{"formula": "Al4AgCo2Ir", "sg": "R-3m, no. 166", "case": "lattice parameters set to IrCo2NiAl4 values", "xc": "PBEsol", "computed band gap [eV]": 0.00}